Simulation summary

PBE gives B20 RuSi a volume of the conventional unit cell of 106.2 Å³ and a number of formula units Z of 4.